First-principles data

Task: estimate the r²SCAN+rVV10 result for C2H3N (MeCN) [P21/c].
Answer: electron effective mass m_n* (density of states) 2.4 m_0, 300 K effective density of conduction-band states N_C 9.5e+19 cm^-3, energy difference between the first and second conduction bands 0.13 eV, hole eff. mass 6.6 m_0, m*_DOS,h 17 m_0 and N_v at room temperature 1.7e+21 cm^-3

Task: estimate the r²SCAN+U result for La2FeGeO6 [P-1].
Answer: electron effective mass m_n* (density of states) 8.1 m_0, 300 K effective density of conduction-band states N_C 5.8e+20 cm^-3, energy separation to the next conduction band of the same spin 0.00 eV, hole eff. mass 7.0 m_0, m*_DOS,h 7.7 m_0 and N_v at room temperature 5.3e+20 cm^-3